First-principles data

1. CsKIn2Cl4 in P2/m: r2SCAN+rVV10 electron effective mass in a direction tilted 13 degrees from the c axis 0.49 m0, electron effective mass along [010] 0.51 m0, electron effective mass at 13° from the normal to the bc plane 0.66 m0
2. Ca2LaNbO6 in R3: r2SCAN effective mass of conduction electrons within the a–b plane 5.4 m0, c-axis electron effective mass 3.8 m0
3. Ba2Ta2TeO10 in Pbca: r2SCAN c-axis electron effective mass 0.81 m0, effective electron mass in the a direction 1.3 m0, electron effective mass along [010] 9.8 m0
4. Li2CaIrCl8 in P-1: r2SCAN+rVV10 electron effective mass at 11° from the normal to the bc plane 12 m0, conduction-band effective mass at 11° to the b direction 20 m0
5. C13H9N5O2 in P-1: r2SCAN+rVV10 electron effective mass at 30° from the a axis 2.9 m0, effective mass m_n* for electrons 7° away from [101] 5.7 m0, m_e* at 4° from the (010) plane normal 20 m0
6. Tl2BaPaCl8 in Pmmm: r2SCAN+rVV10 electron effective mass along [010] 41 m0
7. C28H32N6 in P-1: r2SCAN+rVV10 electron effective mass at 6° from the a axis 5.3 m0, electron effective mass at 5° from the normal to the ab plane 8.1 m0, m_e* at 14° from the (010) plane normal 13 m0
8. NaBiF6 in R-3: r2SCAN effective mass of conduction electrons within the a–b plane 1.4 m0, c-axis electron effective mass 1.3 m0
9. Ti2I5Br in Amm2: r2SCAN+U+rVV10 electron effective mass along [010] 1.8 m0, c-axis electron effective mass 5.0 m0, effective electron mass in the a direction 12 m0
10. KCaBO3 in P63/mmc: r2SCAN effective mass of conduction electrons within the a–b plane 0.75 m0, c-axis electron effective mass 0.37 m0
11. Li4PdP2S8 in P-1: r2SCAN electron effective mass at 15° from the a axis 1.4 m0, effective mass m_n* for electrons 22° away from [01−1] 3.4 m0, effective mass m_n* for electrons 24° away from [011] 15 m0
12. CrPSe4 in C2/m: r2SCAN+rVV10 electron effective mass along [010] 0.42 m0, electron effective mass at 7° from the normal to the bc plane 0.58 m0, electron effective mass in a direction tilted 7 degrees from the c axis 2.5 m0